First-principles data

According to r2SCAN, Ca2RhTiO6 (P21/c, no. 14) has an elastic modulus c46 of -4.4 GPa.
According to r2SCAN, Zr3NiO (Cmcm, no. 63) has an elastic modulus c11 of 287 GPa, an elastic modulus c12 of 114 GPa, an elastic modulus c13 of 102 GPa, an elastic modulus c22 of 260 GPa, an elastic modulus c23 of 99.7 GPa and an elastic modulus c33 of 281 GPa.
According to r2SCAN, Zr2VN2 (C2/m, no. 12) has an elastic modulus c44 of 109 GPa, an elastic modulus c55 of 145 GPa, an elastic modulus c66 of 112 GPa, an elastic modulus c15 of 5.0 GPa, an elastic modulus c25 of 4.0 GPa and an elastic modulus c35 of 2.8 GPa.
According to r2SCAN, tetragonal perovskite PbTiO3 has an elastic modulus c11 of 220 GPa, an elastic modulus c12 of 101 GPa, an elastic modulus c13 of 65.2 GPa, an elastic modulus c33 of 45.8 GPa, an elastic modulus c44 of 51.3 GPa and an elastic modulus c66 of 103 GPa. As measured, it has a C11 of 237 GPa (tetragonal), a C12 of 101 GPa (single crystal, Brillouin scattering), a C13 of 77 GPa (single crystal, Brillouin scattering), a C33 of 66 GPa (tetragonal), a C44 of 69 GPa (tetragonal) and a C66 of 104 GPa (tetragonal).